r2SCAN+rVV10 gives GeTa2Te6 (space group C2/m) an atomic volume of 29.9 Å3/atom.
r²SCAN predicts that Cd3Zn3B4O12 (space group R3) has an atomic volume of 11.5 Å3/atom.
PBEsol gives Pt4AsP6N (space group P1) an atomic volume of 15.1 Å3/atom.
HSE06 gives Mg2PI (space group Pna21) an atomic volume of 30.3 Å3/atom.
r²SCAN predicts that Ag6OsF12 (space group R-3) has an atomic volume of 15.6 Å3/atom.
MACE-MPA-0 (machine-learned potential) gives Ag3Sr (space group Pnma) an atomic volume of 24.6 Å3/atom.
r²SCAN gives Hf2CO2 (space group P-3m1) an atomic volume of 11.7 Å3/atom.
r²SCAN gives Al2Ta3ZrC2 (space group P3m1) an atomic volume of 14.9 Å3/atom.
HSEsol+SOC gives Ba2NiAg3Si2 (space group P3m1) (at 6 GPa) an atomic volume of 21.3 Å3/atom.
r2SCAN+rVV10 gives Cs2CuPS4 (space group Fddd) an atomic volume of 28.5 Å3/atom.
PET-MAD-S 1.6 (machine-learned potential) gives Sn2Au2Ag2SrBaSe8 (space group P2) (+1% (001) biaxial strain) an atomic volume of 28.3 Å3/atom.
r²SCAN predicts that Sr2SiCN4 (space group C2/m) has an atomic volume of 18.2 Å3/atom.